C in P6/mmm, N substituting for C, 1 in 36; PET-OMat-S (machine-learned potential) (remark: doubtful: it includes the strain energy of another functional's geometry); substitution energy: 0.3 eV
film of rhombohedral RbTmS2(0001) on trigonal MgAl2C2(0001); r2SCAN+rVV10 with HSE06 band edges (remark: 4f levels left out); valence offset (film less substrate): 1.96 eV; conduction offset (film less substrate): 2.62 eV
YGeTe3 in Cmc21, temperature: 300; r2SCAN+rVV10; lattice thermal conductivity along c at 300 K by the Boltzmann equation in r2SCAN: 0.95 W/(m K)
Mo2NCl8 in P2/c, monoclinic; HSE; sizes of the largest moments within atomic spheres (Mo): 0.58 μB